Simulation summary

AuSnIrSe<sub>3</sub> (Cmcm) / r2SCAN / DOS at E<sub>F</sub> with SOC: 0.43 per eV per atom
Cu2Au4AlSb (R-3m) / r2SCAN / DOS at E<sub>F</sub> with SOC: 0.32 per eV per atom